First-principles data

Li$_4$Cr$_5$Ti$_3$O$_{16}$ (Cm) was studied in r2SCAN+U, at 300 K with vibrations, where its volume at 300 K with vibrations by r2SCAN+U equals 10.01 Å³ per atom.